- LaNi3Al2 (P6/mmm): r2SCAN partial DOS of La 5d states at E_F per eV and La atom 0.70, partial DOS of La 4f states at E_F per eV and La atom 0.060, partial DOS of Ni 3d states at E_F per eV and Ni atom 0.43, partial DOS of Al 3p states at E_F per eV and Al atom 0.27
- tetragonal Au1 Ba1 Pd1 Sn2 (P4/nmm): r2SCAN partial DOS of Ba 5d states at E_F per eV and Ba atom 0.55, partial DOS of Pd 4d states at E_F per eV and Pd atom 0.30, partial DOS of Au 5d states at E_F per eV and Au atom 0.10, partial DOS of Sn 5s states at E_F per eV and Sn atom 0.069, partial DOS of Sn 5p states at E_F per eV and Sn atom 0.58
- rhombohedral Bi2 Ga3 (R-3c): r2SCAN+rVV10 partial DOS of Ga 4s states at E_F per eV and Ga atom 0.11, partial DOS of Ga 4p states at E_F per eV and Ga atom 0.23, partial DOS of Bi 6s states at E_F per eV and Bi atom 0.054, partial DOS of Bi 6p states at E_F per eV and Bi atom 0.27
- monoclinic Ce1 I1 Nb1 O4 (C2/m): r2SCAN partial DOS of Ce 5d states at E_F per eV and Ce atom 0.017, partial DOS of Ce 4f states at E_F per eV and Ce atom 4.07, partial DOS of Nb 4d states at E_F per eV and Nb atom 0.040, partial DOS of O 2p states at E_F per eV and O atom 0.025, partial DOS of I 5p states at E_F per eV and I atom 0.32
- rhombohedral Bi1 Cr4 Se8 (R-3m): r2SCAN partial DOS of Bi 6s states at E_F per eV and Bi atom 0.015, partial DOS of Bi 6p states at E_F per eV and Bi atom 0.074, partial DOS of Cr 3d states at E_F per eV and Cr atom 0.30, partial DOS of Se 4p states at E_F per eV and Se atom 0.43
- hexagonal N2 Sb1 Sn1 Zr4 (P-6m2): r2SCAN partial DOS of Zr 4d states at E_F per eV and Zr atom 0.82, partial DOS of Sn 5s states at E_F per eV and Sn atom 0.030, partial DOS of Sn 5p states at E_F per eV and Sn atom 0.25, partial DOS of Sb 5s states at E_F per eV and Sb atom 0.015, partial DOS of Sb 5p states at E_F per eV and Sb atom 0.23, partial DOS of N 2p states at E_F per eV and N atom 0.077
- trigonal Bi1 Co1 O6 Pd1 (P-31c): r2SCAN+U partial DOS of Bi 6s states at E_F per eV and Bi atom 0.003, partial DOS of Bi 6p states at E_F per eV and Bi atom 0.002, partial DOS of Co 3d states at E_F per eV and Co atom 0.13, partial DOS of Pd 4d states at E_F per eV and Pd atom 0.13, partial DOS of O 2p states at E_F per eV and O atom 0.096
- monoclinic In3 Ni2 Sr3 (C2/m): r2SCAN partial DOS of Sr 4d states at E_F per eV and Sr atom 0.29, partial DOS of Ni 3d states at E_F per eV and Ni atom 0.47, partial DOS of In 5s states at E_F per eV and In atom 0.042, partial DOS of In 5p states at E_F per eV and In atom 0.52
- Mg2Pd9Te (P4/mmm): r2SCAN partial DOS of Pd 4d states at E_F per eV and Pd atom 0.91, partial DOS of Te 5s states at E_F per eV and Te atom 0.022, partial DOS of Te 5p states at E_F per eV and Te atom 0.56
- cubic La1 Pd1 Rh1 Y1 (F-43m): r2SCAN partial DOS of La 5d states at E_F per eV and La atom 0.59, partial DOS of La 4f states at E_F per eV and La atom 0.056, partial DOS of Y 4d states at E_F per eV and Y atom 0.42, partial DOS of Rh 4d states at E_F per eV and Rh atom 0.38, partial DOS of Pd 4d states at E_F per eV and Pd atom 0.14
- Sm3Co2Ge3 (Cmcm): r2SCAN partial DOS of Sm 5d states at E_F per eV and Sm atom 0.31, partial DOS of Co 3d states at E_F per eV and Co atom 0.54, partial DOS of Ge 4s states at E_F per eV and Ge atom 0.011, partial DOS of Ge 4p states at E_F per eV and Ge atom 0.16
- orthorhombic Au4 Ga4 Mg3 (Immm): r2SCAN partial DOS of Au 5d states at E_F per eV and Au atom 0.065, partial DOS of Ga 4s states at E_F per eV and Ga atom 0.091, partial DOS of Ga 4p states at E_F per eV and Ga atom 0.35
- hexagonal Mg1 Se8 Ta4 (P63/mmc): r2SCAN partial DOS of Ta 5d states at E_F per eV and Ta atom 0.52, partial DOS of Se 4p states at E_F per eV and Se atom 0.079
- trigonal Ga2 Ru3 Zr1 (P-3m1): r2SCAN partial DOS of Zr 4d states at E_F per eV and Zr atom 0.15, partial DOS of Ru 4d states at E_F per eV and Ru atom 0.94, partial DOS of Ga 4s states at E_F per eV and Ga atom 0.035, partial DOS of Ga 4p states at E_F per eV and Ga atom 0.17
- hexagonal Cu1 Ir1 Mg3 Y3 Zn1 (P-6): r2SCAN partial DOS of Y 4d states at E_F per eV and Y atom 1.42, partial DOS of Ir 5d states at E_F per eV and Ir atom 0.34, partial DOS of Cu 3d states at E_F per eV and Cu atom 0.093, partial DOS of Zn 3d states at E_F per eV and Zn atom 0.011
- monoclinic Ir2 La3 Y2 (C2/m): r2SCAN partial DOS of La 5d states at E_F per eV and La atom 0.87, partial DOS of La 4f states at E_F per eV and La atom 0.094, partial DOS of Y 4d states at E_F per eV and Y atom 0.82, partial DOS of Ir 5d states at E_F per eV and Ir atom 0.17
- monoclinic Ag2 Ca3 In4 (C2/m): r2SCAN partial DOS of Ca 3d states at E_F per eV and Ca atom 0.33, partial DOS of Ag 4d states at E_F per eV and Ag atom 0.042, partial DOS of In 5s states at E_F per eV and In atom 0.026, partial DOS of In 5p states at E_F per eV and In atom 0.49
- tetragonal Au1 Bi2 Pd9 (P4/mmm): r2SCAN partial DOS of Pd 4d states at E_F per eV and Pd atom 0.54, partial DOS of Au 5d states at E_F per eV and Au atom 0.21, partial DOS of Bi 6s states at E_F per eV and Bi atom 0.047, partial DOS of Bi 6p states at E_F per eV and Bi atom 0.22
- orthorhombic B6 Lu2 Ru1 (Pbam): r2SCAN partial DOS of Lu 5d states at E_F per eV and Lu atom 0.19, partial DOS of Lu 4f states at E_F per eV and Lu atom 0.003, partial DOS of Ru 4d states at E_F per eV and Ru atom 0.17, partial DOS of B 2p states at E_F per eV and B atom 0.038
- orthorhombic Ir1 Ti1 (Cmcm): r2SCAN partial DOS of Ti 3d states at E_F per eV and Ti atom 0.35, partial DOS of Ir 5d states at E_F per eV and Ir atom 0.098
- monoclinic B2 Co2 Nb1 (P21/m): r2SCAN partial DOS of Nb 4d states at E_F per eV and Nb atom 0.58, partial DOS of Co 3d states at E_F per eV and Co atom 0.57, partial DOS of B 2p states at E_F per eV and B atom 0.16
- orthorhombic Ru3 Ta5 (Cmmm): r2SCAN partial DOS of Ta 5d states at E_F per eV and Ta atom 0.42, partial DOS of Ru 4d states at E_F per eV and Ru atom 0.52
- hexagonal Sn4 Th5 (P63/mcm): r2SCAN partial DOS of Th 6d states at E_F per eV and Th atom 0.72, partial DOS of Th 5f states at E_F per eV and Th atom 0.22, partial DOS of Sn 5s states at E_F per eV and Sn atom 0.011, partial DOS of Sn 5p states at E_F per eV and Sn atom 0.25
- tetragonal Cu1 La1 Mg1 Si2 (I-4m2): r2SCAN partial DOS of La 5d states at E_F per eV and La atom 0.50, partial DOS of La 4f states at E_F per eV and La atom 0.11, partial DOS of Cu 3d states at E_F per eV and Cu atom 0.089, partial DOS of Si 3p states at E_F per eV and Si atom 0.24
- hexagonal Al1 Ba1 Ge1 (P-6m2): r2SCAN partial DOS of Ba 5d states at E_F per eV and Ba atom 0.76, partial DOS of Al 3p states at E_F per eV and Al atom 0.32, partial DOS of Ge 4s states at E_F per eV and Ge atom 0.019, partial DOS of Ge 4p states at E_F per eV and Ge atom 0.17
- TiTaNbRh (F-43m): r2SCAN partial DOS of Ti 3d states at E_F per eV and Ti atom 0.73, partial DOS of Ta 5d states at E_F per eV and Ta atom 0.46, partial DOS of Nb 4d states at E_F per eV and Nb atom 1.50, partial DOS of Rh 4d states at E_F per eV and Rh atom 0.63
- ZnAl4 (R-3m): r2SCAN partial DOS of Zn 3d states at E_F per eV and Zn atom 0.013, partial DOS of Al 3p states at E_F per eV and Al atom 0.25
- Ba2Mg6Al (C2/m): r2SCAN partial DOS of Ba 5d states at E_F per eV and Ba atom 0.96, partial DOS of Al 3p states at E_F per eV and Al atom 0.65
- orthorhombic Ir1 Ni1 Ru1 V1 (Pmmm): r2SCAN partial DOS of V 3d states at E_F per eV and V atom 0.40, partial DOS of Ni 3d states at E_F per eV and Ni atom 0.38, partial DOS of Ru 4d states at E_F per eV and Ru atom 0.66, partial DOS of Ir 5d states at E_F per eV and Ir atom 0.49
- ScTi3Ga3 (P63/m): r2SCAN partial DOS of Sc 3d states at E_F per eV and Sc atom 0.51, partial DOS of Ti 3d states at E_F per eV and Ti atom 0.76, partial DOS of Ga 4s states at E_F per eV and Ga atom 0.010, partial DOS of Ga 4p states at E_F per eV and Ga atom 0.13
- Zr2NiBi (P21/m): r2SCAN partial DOS of Zr 4d states at E_F per eV and Zr atom 0.89, partial DOS of Ni 3d states at E_F per eV and Ni atom 0.53, partial DOS of Bi 6s states at E_F per eV and Bi atom 0.007, partial DOS of Bi 6p states at E_F per eV and Bi atom 0.12
- orthorhombic Cr1 Fe2 V3 (Cmmm): r2SCAN partial DOS of V 3d states at E_F per eV and V atom 0.83, partial DOS of Cr 3d states at E_F per eV and Cr atom 0.36, partial DOS of Fe 3d states at E_F per eV and Fe atom 0.37